## HfRuPtSi₂ [I4̄m2, #119]
PET-OMat-S (machine-learned potential) results
remark: without LO-TO splitting
highest Γ-point phonon frequency: 558 cm^-1

## lithium-doped ZnTe with a dopant concentration of 10^18 cm⁻³, grown at 925 °C and anion share 1
HSE (33% exact exchange) defect energies in mass action results
remark: in holes, at the solubility limit
base-10 logarithm of the doping limit per cm³: 19.62

## MgPH₂Cl [Pmm2, #25]
r²SCAN results
density ρ: 1.55 g/cm³
energy of cohesion: 2.98 eV per atom

## Al₃SbO₆ [P3̄, #147]
r2SCAN+rVV10 results
density ρ: 4.46 g/cm³
signed distance to the hull of all other phases (positive above): 28 meV/atom
energy of cohesion: 5.98 eV per atom

## InGa3TeSe3 [P3m1], +3.6% shear strain between [1-100] and [11-20]
r2SCAN+D3(BJ)-ATM results
harmonic mean of the directional hole effective masses: 0.266 m_e
energy difference ΔE with respect to the unstrained lattice: 3.423 meV/atom
shearing stress (τ): 1.114 GPa

## Al₂NP [P3m1, #156]
LDA results
a-axis lattice constant: 3.447 Å
lattice parameter c: 17.14 Å

## L12 ScPt₃ [Pm3̄m, #221], uniaxial [001] strain of +4.5%
GGA-PBEsol results
softest optical mode frequency at q = 0 (negative if unstable): 109.3 cm^-1
e-ph resistivity at 300 K (I ∥ ab): 17.68 μΩ-cm
phonon contribution to the c-axis resistivity at 300 K: 17.92 μΩ-cm
electron-phonon coupling constant λ: 0.326
electron MFP at 300 K: 8.005 nm

## In₂Ga₃PAs₄ [I4̄m2, #119]
GGA-PBEsol results
V/N: 24.3 A^3/atom